[r2SCAN+U] Co(VO)2(PO4)2·4H2O [P-1]: mean-field estimate of the ordering temperature = 38 K, asymptotic Curie temperature = 27 K
[DFT-r2SCAN] Cu2KO4Y [P4/mmm]: mean-field estimate of the ordering temperature = 334 K, asymptotic Curie temperature = -348 K, spin-wave bandwidth = 502 meV, speed of the fastest magnons = 130 km s⁻¹
[DFT-r2SCAN] GeY3Zn3 [Imm2]: mean-field estimate of the ordering temperature = 156 K, asymptotic Curie temperature = 151 K
[DFT-r2SCAN] Te4TiY2 [C2/m]: mean-field estimate of the ordering temperature = 130 K, asymptotic Curie temperature = -141 K